Simulation summary

CaBeAsH [P3m1], on the lattice of CaBePH by DFT-HSE06 => mean distance to the nearest neighbour 1.838 Å, mean distance from the As site to its 3 nearest neighbours 2.229 Å
Ga5P3As2 [C2], +1.12% shear strain between [010] and [001] by DFT-HSE06 => mean distance to the nearest neighbour 2.384 Å, shortest distance from As to its first shell of neighbours 2.443 Å, longest distance from As to its first shell of neighbours 2.458 Å